Calculated properties

At the r2SCAN level, YTiSbO6 in #149 shows a volume of the unit cell of 112.5 Å³ and a number of formula units Z of 1.

According to r2SCAN, CrFeCoSi in F-43m has a volume of the unit cell (Z = 4) of 172.6 Å³.